Simulation summary

Calculations on Al₂AsSb in #122 with r2SCAN+rVV10 yield a lattice thermal conductivity along a at 300 K by the Boltzmann equation in r2SCAN of 42.81 W/(m K), a lattice thermal conductivity along b at 300 K by the Boltzmann equation in r2SCAN of 42.81 W/(m K), a lattice thermal conductivity along c at 300 K by the Boltzmann equation in r2SCAN of 39.50 W/(m K), a free path beyond which half of the heat is carried at 300 K by the Boltzmann equation in r2SCAN of 405.9 nm, a mean lattice thermal conductivity with one isotope of each element at 300 K by the Boltzmann equation in r2SCAN of 42.57 W/(m K) and a share of the heat-carrying phonons' scattering that is by four-phonon collisions at 300 K by the Boltzmann equation in r2SCAN of 14.8 %.
With DFT-r2SCAN, we obtain for Al₂Ba₃N₄ in #52 a lattice thermal conductivity along a at 300 K by the Boltzmann equation in r2SCAN of 1.77 W/(m K), a lattice thermal conductivity along b at 300 K by the Boltzmann equation in r2SCAN of 5.53 W/(m K), a lattice thermal conductivity along c at 300 K by the Boltzmann equation in r2SCAN of 1.69 W/(m K), a free path beyond which half of the heat is carried at 300 K by the Boltzmann equation in r2SCAN of 6.0 nm, a mean lattice thermal conductivity with one isotope of each element at 300 K by the Boltzmann equation in r2SCAN of 3.05 W/(m K) and a share of the heat-carrying phonons' scattering that is by four-phonon collisions at 300 K by the Boltzmann equation in r2SCAN of 6.3 %.
With DFT-r2SCAN, we obtain for calcite-type GaBO3 in R-3c a lattice thermal conductivity along a at 300 K by the Boltzmann equation in r2SCAN of 16.93 W/(m K), a lattice thermal conductivity along b at 300 K by the Boltzmann equation in r2SCAN of 16.93 W/(m K), a lattice thermal conductivity along c at 300 K by the Boltzmann equation in r2SCAN of 17.53 W/(m K), a free path beyond which half of the heat is carried at 300 K by the Boltzmann equation in r2SCAN of 38.9 nm, a mean lattice thermal conductivity with one isotope of each element at 300 K by the Boltzmann equation in r2SCAN of 17.47 W/(m K) and a share of the heat-carrying phonons' scattering that is by four-phonon collisions at 300 K by the Boltzmann equation in r2SCAN of 3.0 %.
With DFT-r2SCAN, we obtain for beta-lead(IV) oxide in #136 (remark: without scattering by electrons) a lattice thermal conductivity along a at 300 K by the Boltzmann equation in r2SCAN of 11.78 W/(m K), a lattice thermal conductivity along b at 300 K by the Boltzmann equation in r2SCAN of 11.78 W/(m K), a lattice thermal conductivity along c at 300 K by the Boltzmann equation in r2SCAN of 14.65 W/(m K), a mean lattice thermal conductivity with one isotope of each element at 300 K by the Boltzmann equation in r2SCAN of 12.76 W/(m K) and a lattice thermal conductivity in its best direction at 300 K by the Boltzmann equation in r2SCAN of 14.65 W/(m K).
With DFT-r2SCAN, we obtain for PdS₂ (palladium disulfide) in #15 a lattice thermal conductivity along a at 300 K by the Boltzmann equation in r2SCAN of 22.25 W/(m K), a lattice thermal conductivity along b at 300 K by the Boltzmann equation in r2SCAN of 9.69 W/(m K), a lattice thermal conductivity along c at 300 K by the Boltzmann equation in r2SCAN of 27.41 W/(m K), a free path beyond which half of the heat is carried at 300 K by the Boltzmann equation in r2SCAN of 74.8 nm, a mean lattice thermal conductivity with one isotope of each element at 300 K by the Boltzmann equation in r2SCAN of 20.65 W/(m K) and a share of the heat-carrying phonons' scattering that is by four-phonon collisions at 300 K by the Boltzmann equation in r2SCAN of 6.2 %.
Calculations on ScGa3HO5 in C2/m with DFT-r2SCAN yield a lattice thermal conductivity along a at 300 K by the Boltzmann equation in r2SCAN of 3.32 W/(m K), a lattice thermal conductivity along b at 300 K by the Boltzmann equation in r2SCAN of 10.93 W/(m K), a lattice thermal conductivity along c at 300 K by the Boltzmann equation in r2SCAN of 2.60 W/(m K), a free path beyond which half of the heat is carried at 300 K by the Boltzmann equation in r2SCAN of 13.2 nm, a mean lattice thermal conductivity with one isotope of each element at 300 K by the Boltzmann equation in r2SCAN of 5.71 W/(m K) and a share of the heat-carrying phonons' scattering that is by four-phonon collisions at 300 K by the Boltzmann equation in r2SCAN of 14.6 %.
With r2SCAN+rVV10, we obtain for zinc-blende ZnS in #216 a lattice thermal conductivity along a at 300 K by the Boltzmann equation in r2SCAN of 38.64 W/(m K), a lattice thermal conductivity along b at 300 K by the Boltzmann equation in r2SCAN of 38.64 W/(m K), a lattice thermal conductivity along c at 300 K by the Boltzmann equation in r2SCAN of 38.64 W/(m K), a free path beyond which half of the heat is carried at 300 K by the Boltzmann equation in r2SCAN of 303.4 nm, a mean lattice thermal conductivity with one isotope of each element at 300 K by the Boltzmann equation in r2SCAN of 44.46 W/(m K) and a share of the heat-carrying phonons' scattering that is by four-phonon collisions at 300 K by the Boltzmann equation in r2SCAN of 20.0 %. In experiments on ZnS (F-43m), the thermal conductivity is 26.6 W/(m K) (cubic, single crystal, 298 K) and the thermal conductivity is 0.26 W/(cm K) (zincblende, 300 K).
Calculations on BeCu₂GeS₄ in #121 with DFT-r2SCAN yield a lattice thermal conductivity along a at 300 K by the Boltzmann equation in r2SCAN of 9.48 W/(m K), a lattice thermal conductivity along b at 300 K by the Boltzmann equation in r2SCAN of 9.48 W/(m K), a lattice thermal conductivity along c at 300 K by the Boltzmann equation in r2SCAN of 8.62 W/(m K), a free path beyond which half of the heat is carried at 300 K by the Boltzmann equation in r2SCAN of 127.2 nm, a mean lattice thermal conductivity with one isotope of each element at 300 K by the Boltzmann equation in r2SCAN of 9.33 W/(m K) and a share of the heat-carrying phonons' scattering that is by four-phonon collisions at 300 K by the Boltzmann equation in r2SCAN of 12.0 %.
With DFT-r2SCAN, we obtain for Ba3P14 in P21/c a lattice thermal conductivity along a at 300 K by the Boltzmann equation in r2SCAN of 0.84 W/(m K), a lattice thermal conductivity along b at 300 K by the Boltzmann equation in r2SCAN of 0.60 W/(m K), a lattice thermal conductivity along c at 300 K by the Boltzmann equation in r2SCAN of 0.70 W/(m K), a free path beyond which half of the heat is carried at 300 K by the Boltzmann equation in r2SCAN of 14.6 nm, a mean lattice thermal conductivity with one isotope of each element at 300 K by the Boltzmann equation in r2SCAN of 0.71 W/(m K) and a share of the heat-carrying phonons' scattering that is by four-phonon collisions at 300 K by the Boltzmann equation in r2SCAN of 10.1 %.
With DFT-r2SCAN, we obtain for Cu₂GaInS₄ in #121 a lattice thermal conductivity along a at 300 K by the Boltzmann equation in r2SCAN of 8.81 W/(m K), a lattice thermal conductivity along b at 300 K by the Boltzmann equation in r2SCAN of 8.81 W/(m K), a lattice thermal conductivity along c at 300 K by the Boltzmann equation in r2SCAN of 7.17 W/(m K), a free path beyond which half of the heat is carried at 300 K by the Boltzmann equation in r2SCAN of 157.4 nm, a mean lattice thermal conductivity with one isotope of each element at 300 K by the Boltzmann equation in r2SCAN of 8.30 W/(m K) and a share of the heat-carrying phonons' scattering that is by four-phonon collisions at 300 K by the Boltzmann equation in r2SCAN of 16.5 %.
Calculations on delafossite CuO₂Y in #166 with DFT-r2SCAN yield a lattice thermal conductivity along a at 300 K by the Boltzmann equation in r2SCAN of 18.17 W/(m K), a lattice thermal conductivity along b at 300 K by the Boltzmann equation in r2SCAN of 18.17 W/(m K), a lattice thermal conductivity along c at 300 K by the Boltzmann equation in r2SCAN of 25.25 W/(m K), a free path beyond which half of the heat is carried at 300 K by the Boltzmann equation in r2SCAN of 133.4 nm, a mean lattice thermal conductivity with one isotope of each element at 300 K by the Boltzmann equation in r2SCAN of 20.88 W/(m K) and a share of the heat-carrying phonons' scattering that is by four-phonon collisions at 300 K by the Boltzmann equation in r2SCAN of 14.3 %.
With DFT-r2SCAN, we obtain for GdAgTe2 in P-421m (remark: without scattering by spins) a lattice thermal conductivity along a at 300 K by the Boltzmann equation in r2SCAN of 0.97 W/(m K), a lattice thermal conductivity along b at 300 K by the Boltzmann equation in r2SCAN of 0.97 W/(m K), a lattice thermal conductivity along c at 300 K by the Boltzmann equation in r2SCAN of 1.00 W/(m K), a mean lattice thermal conductivity with one isotope of each element at 300 K by the Boltzmann equation in r2SCAN of 0.98 W/(m K) and a lattice thermal conductivity in its best direction at 300 K by the Boltzmann equation in r2SCAN of 1.00 W/(m K).
Calculations on GeLi₈O₆ in #185 with DFT-r2SCAN yield a lattice thermal conductivity along a at 300 K by the Boltzmann equation in r2SCAN of 7.63 W/(m K), a lattice thermal conductivity along b at 300 K by the Boltzmann equation in r2SCAN of 7.63 W/(m K), a lattice thermal conductivity along c at 300 K by the Boltzmann equation in r2SCAN of 7.23 W/(m K), a free path beyond which half of the heat is carried at 300 K by the Boltzmann equation in r2SCAN of 36.7 nm, a mean lattice thermal conductivity with one isotope of each element at 300 K by the Boltzmann equation in r2SCAN of 7.67 W/(m K) and a share of the heat-carrying phonons' scattering that is by four-phonon collisions at 300 K by the Boltzmann equation in r2SCAN of 5.0 %.
Calculations on Cu₃Mg₂O₆Sb in #167 with DFT-r2SCAN yield a lattice thermal conductivity along a at 300 K by the Boltzmann equation in r2SCAN of 13.67 W/(m K), a lattice thermal conductivity along b at 300 K by the Boltzmann equation in r2SCAN of 13.67 W/(m K), a lattice thermal conductivity along c at 300 K by the Boltzmann equation in r2SCAN of 17.73 W/(m K), a free path beyond which half of the heat is carried at 300 K by the Boltzmann equation in r2SCAN of 67.8 nm, a mean lattice thermal conductivity with one isotope of each element at 300 K by the Boltzmann equation in r2SCAN of 15.38 W/(m K) and a share of the heat-carrying phonons' scattering that is by four-phonon collisions at 300 K by the Boltzmann equation in r2SCAN of 15.8 %.
With r2SCAN+rVV10, we obtain for K2LiAlAs2 in Ibam a lattice thermal conductivity along a at 300 K by the Boltzmann equation in r2SCAN of 3.94 W/(m K), a lattice thermal conductivity along b at 300 K by the Boltzmann equation in r2SCAN of 1.79 W/(m K), a lattice thermal conductivity along c at 300 K by the Boltzmann equation in r2SCAN of 5.13 W/(m K), a free path beyond which half of the heat is carried at 300 K by the Boltzmann equation in r2SCAN of 22.2 nm, a mean lattice thermal conductivity with one isotope of each element at 300 K by the Boltzmann equation in r2SCAN of 3.68 W/(m K) and a share of the heat-carrying phonons' scattering that is by four-phonon collisions at 300 K by the Boltzmann equation in r2SCAN of 11.0 %.
Calculations on CdSTeZn in #160 with DFT-r2SCAN yield a lattice thermal conductivity along a at 300 K by the Boltzmann equation in r2SCAN of 11.22 W/(m K), a lattice thermal conductivity along b at 300 K by the Boltzmann equation in r2SCAN of 11.22 W/(m K), a lattice thermal conductivity along c at 300 K by the Boltzmann equation in r2SCAN of 8.34 W/(m K), a free path beyond which half of the heat is carried at 300 K by the Boltzmann equation in r2SCAN of 139.7 nm, a mean lattice thermal conductivity with one isotope of each element at 300 K by the Boltzmann equation in r2SCAN of 10.64 W/(m K) and a share of the heat-carrying phonons' scattering that is by four-phonon collisions at 300 K by the Boltzmann equation in r2SCAN of 21.4 %.
With r2SCAN+rVV10, we obtain for Sc2O2S in P63/mmc a lattice thermal conductivity along a at 300 K by the Boltzmann equation in r2SCAN of 18.59 W/(m K), a lattice thermal conductivity along b at 300 K by the Boltzmann equation in r2SCAN of 18.59 W/(m K), a lattice thermal conductivity along c at 300 K by the Boltzmann equation in r2SCAN of 12.74 W/(m K), a free path beyond which half of the heat is carried at 300 K by the Boltzmann equation in r2SCAN of 20.3 nm, a mean lattice thermal conductivity with one isotope of each element at 300 K by the Boltzmann equation in r2SCAN of 16.79 W/(m K) and a share of the heat-carrying phonons' scattering that is by four-phonon collisions at 300 K by the Boltzmann equation in r2SCAN of 4.3 %.
With DFT-r2SCAN, we obtain for GeS₆Si₂ in #15 a lattice thermal conductivity along a at 300 K by the Boltzmann equation in r2SCAN of 3.39 W/(m K), a lattice thermal conductivity along b at 300 K by the Boltzmann equation in r2SCAN of 2.94 W/(m K), a lattice thermal conductivity along c at 300 K by the Boltzmann equation in r2SCAN of 2.79 W/(m K), a free path beyond which half of the heat is carried at 300 K by the Boltzmann equation in r2SCAN of 34.9 nm, a mean lattice thermal conductivity with one isotope of each element at 300 K by the Boltzmann equation in r2SCAN of 3.06 W/(m K) and a share of the heat-carrying phonons' scattering that is by four-phonon collisions at 300 K by the Boltzmann equation in r2SCAN of 19.0 %.
With r2SCAN+rVV10, we obtain for HgZnS2 in P-4m2 a lattice thermal conductivity along a at 300 K by the Boltzmann equation in r2SCAN of 2.76 W/(m K), a lattice thermal conductivity along b at 300 K by the Boltzmann equation in r2SCAN of 2.76 W/(m K), a lattice thermal conductivity along c at 300 K by the Boltzmann equation in r2SCAN of 1.14 W/(m K), a free path beyond which half of the heat is carried at 300 K by the Boltzmann equation in r2SCAN of 9.7 nm, a mean lattice thermal conductivity with one isotope of each element at 300 K by the Boltzmann equation in r2SCAN of 2.26 W/(m K) and a share of the heat-carrying phonons' scattering that is by four-phonon collisions at 300 K by the Boltzmann equation in r2SCAN of 33.0 %.
With DFT-r2SCAN, we obtain for alpha-PbO2-type magnesium hydride a lattice thermal conductivity along a at 300 K by the Boltzmann equation in r2SCAN of 20.14 W/(m K), a lattice thermal conductivity along b at 300 K by the Boltzmann equation in r2SCAN of 17.85 W/(m K), a lattice thermal conductivity along c at 300 K by the Boltzmann equation in r2SCAN of 23.32 W/(m K), a free path beyond which half of the heat is carried at 300 K by the Boltzmann equation in r2SCAN of 38.3 nm, a mean lattice thermal conductivity with one isotope of each element at 300 K by the Boltzmann equation in r2SCAN of 22.84 W/(m K) and a share of the heat-carrying phonons' scattering that is by four-phonon collisions at 300 K by the Boltzmann equation in r2SCAN of 4.2 %.
Calculations on Cd3BeS4 in I-42m with DFT-r2SCAN yield a lattice thermal conductivity along a at 300 K by the Boltzmann equation in r2SCAN of 6.72 W/(m K), a lattice thermal conductivity along b at 300 K by the Boltzmann equation in r2SCAN of 6.72 W/(m K), a lattice thermal conductivity along c at 300 K by the Boltzmann equation in r2SCAN of 5.89 W/(m K), a free path beyond which half of the heat is carried at 300 K by the Boltzmann equation in r2SCAN of 149.3 nm, a mean lattice thermal conductivity with one isotope of each element at 300 K by the Boltzmann equation in r2SCAN of 6.64 W/(m K) and a share of the heat-carrying phonons' scattering that is by four-phonon collisions at 300 K by the Boltzmann equation in r2SCAN of 14.6 %.
Calculations on Mg5ZnSb4 in I212121 with DFT-r2SCAN yield a lattice thermal conductivity along a at 300 K by the Boltzmann equation in r2SCAN of 1.80 W/(m K), a lattice thermal conductivity along b at 300 K by the Boltzmann equation in r2SCAN of 1.73 W/(m K), a lattice thermal conductivity along c at 300 K by the Boltzmann equation in r2SCAN of 1.82 W/(m K), a free path beyond which half of the heat is carried at 300 K by the Boltzmann equation in r2SCAN of 89.4 nm, a mean lattice thermal conductivity with one isotope of each element at 300 K by the Boltzmann equation in r2SCAN of 1.79 W/(m K) and a share of the heat-carrying phonons' scattering that is by four-phonon collisions at 300 K by the Boltzmann equation in r2SCAN of 10.2 %.